Calculated properties

BaGd2O5Pd (P4/mbm, tetragonal)
functional: r²SCAN
Pd 4d electron count per atom (filled states): 8.5
occupied Pd 4d band centre relative to the VBM: -2.37 eV
O 2p electron count per atom (filled states): 5.0
occupied O 2p band centre relative to the VBM: -2.52 eV

CoNiSc2 (Fm-3m, cubic)
functional: r²SCAN
Sc 3d electron count per atom (filled states): 2.0
centre of gravity of the occupied Sc 3d states with respect to the Fermi energy: -2.04 eV
Co 3d electron count per atom (filled states): 7.9
centre of gravity of the occupied Co 3d states with respect to the Fermi energy: -2.05 eV
Ni 3d electron count per atom (filled states): 8.8
centre of gravity of the occupied Ni 3d states with respect to the Fermi energy: -2.47 eV